Computed values

CH3NdO7S (P41) was studied in r²SCAN+rVV10, where its cell volume V (Z = 4) equals 548.1 Å³.
Mg2LiSi (Fm-3m, no. 225) was studied in DFT-PBE, where its unit cell volume (16 atoms) equals 289.9 Å³ and its volume per atom equals 18.12 Å³.
NiAs-type MgSe was studied in PET-OMAD-S (machine-learned potential), where its conventional cell volume equals 81.26 Å³ and its number of formula units Z equals 2.
V2In2O7 (C2/m, no. 12) was studied in DFT-PBEsol, where its cell volume V equals 292.4 Å³, its number of atoms in the cell equals 22 and its volume per atom equals 13.29 Å³.
Within DFT (r2SCAN), Rb5As4 (C2/m, no. 12) is found to have a cell volume of 650.3 Å³, a number of atoms in the cell of 18 and a volume per atom of 36.13 Å³.
Within N12, GaRh3CaGe (P-6m2, no. 187) is found to have a conventional cell volume of 101.4 Å³, a number of formula units Z of 1 and a volume per atom of 16.90 Å³.
V2S5 (I4/mmm, no. 139) was studied in DFT-PBEsol, where its unit cell volume (14 atoms) equals 395.9 Å³ and its volume per atom equals 28.28 Å³.
Within DFT (r2SCAN), Ta2Cs3As4O12Cl (R-3m, no. 166) is found to have a cell volume V (hexagonal axes) of 1294 Å³, a number of formula units Z of 3 and a volume per atom of 19.61 Å³.
Al3PdIr2Zr3 (P-62m, no. 189) was studied in MACE-MPA-0 (machine-learned potential), where its conventional cell volume (Z = 1) equals 157.0 Å³.
Within DFT-PBEsol, Sn3SeTe2 (I4/mmm, no. 139) is found to have a cell volume V of 354.5 Å³ and a number of atoms in the cell of 12.
Within DFT (r2SCAN), RhSr3N3 (P63/m, no. 176) is found to have a unit cell volume of 269.5 Å³ and a number of formula units Z of 2.
Cu2AsBr (P3m1) was studied in DFT-PBEsol, where its cell volume V equals 78.66 Å³, its number of formula units Z equals 1 and its volume per atom equals 19.66 Å³.
InAgSeS (Pm, no. 6) was studied in MS0, where its unit-cell volume equals 213.7 Å³ and its number of formula units Z equals 2.
Within PET-OMat-S (machine-learned potential), Y2Ir2Li (Immm) is found to have a conventional cell volume of 199.3 Å³ and a number of formula units Z of 2.
OsBa2H6 (Fm-3m, no. 225) was studied in r²SCAN+D3(BJ)-ATM, where its unit-cell volume (Z = 4) equals 515.7 Å³.
NbLi2Na2O4 (I4/mmm, no. 139) was studied in DFT (r2SCAN), where its unit cell volume (18 atoms) equals 184.9 Å³.
Within hybrid DFT (HSE06), LaPd5Al4 (P4/mmm) is found to have a cell volume (10 atoms) of 159.3 Å³.
AlBeKTe3 (C2/c, no. 15) was studied in r²SCAN+rVV10, where its unit cell volume equals 2941 Å³ and its number of formula units Z equals 16.
Within MS-B86bl, CoNbSi (F-43m, no. 216) is found to have a unit cell volume (Z = 4) of 174.9 Å³.
Within r²SCAN+D4, Er2PCl2 (P-3m1, no. 164) is found to have a volume of the unit cell of 120.9 Å³, a number of atoms in the cell of 5 and a volume per atom of 24.18 Å³.
Within DFT-PBE, Hf2ZrC2N (P-3m1) is found to have a unit cell volume of 73.97 Å³ and a number of formula units Z of 1.
hcp Co (P63/mmc) was studied in DFT (r2SCAN), where its unit cell volume (2 atoms) equals 21.20 Å³.
Pt6CaC3 (P-6m2, no. 187) was studied in DFT (r2SCAN), where its volume of the conventional unit cell equals 155.2 Å³ and its number of formula units Z equals 1.
Zn5CdS5Te (P3m1, no. 156) was studied in MACE-MPA-0 (machine-learned potential), where its conventional cell volume equals 267.5 Å³ and its number of formula units Z equals 1.